Simulation summary

TeSe2 (C2) by r²SCAN+D4 -> ΔEf 0.0 eV/atom
Cl5CoMo (P4/n) by r²SCAN+rVV10 -> density ρ 3.54 g/cm^3, decomposition energy (negative if stable) 81 meV atom⁻¹, E_coh 3.61 eV/atom